DFT results

compound & symmetry & functional & result \\
\hline
1T-titanium(IV) telluride & - & r2SCAN+D4 & unit cell volume 83.07 Å³; number of formula units Z 1 \\
alpha-diplatinum silicide & - & r²SCAN & unit cell volume 92.84 Å³; number of atoms in the cell 6 \\
RbLiSe & P4/nmm & r2SCAN+rVV10 & unit cell volume (Z = 2) 155.9 Å³ \\
RbSiBO4 & P31c & PBE & unit cell volume 177.1 Å³; number of atoms in the cell 14 \\
Li2CN2 & I4/mmm & PET-OMat-S (machine-learned potential) & unit cell volume (10 atoms) 119.2 Å³; volume per atom 11.92 Å³ \\
YCuAu2 & P4/mmm & PET-OMAD-S (machine-learned potential) & unit cell volume 73.53 Å³; number of atoms in the cell 4; volume per atom 18.38 Å³ \\
Ir2Cu5 & R-3m & PET-OMat-S (machine-learned potential) & unit cell volume (hexagonal axes, 21 atoms) 271.0 Å³ \\
TaW2Ti2 & I4/mmm & MACE-MPA-0 (machine-learned potential) & unit cell volume 167.8 Å³; number of atoms in the cell 10 \\
SiTeS & P2_1/c & r2SCAN+rVV10 & unit cell volume 349.6 Å³; number of formula units Z 4 \\
Sn2Si5O12 & I-42m & r²SCAN & unit cell volume 717.8 Å³; number of formula units Z 2 \\
CsRb2BiF6 & R3 & mBEEF & unit cell volume (hexagonal axes) 702.4 Å³; number of atoms in the cell 30; volume per atom 23.41 Å³ \\
Ag2Cu2O5 & P4_2/m & r²SCAN & unit cell volume (18 atoms) 230.9 Å³; volume per atom 12.83 Å³ \\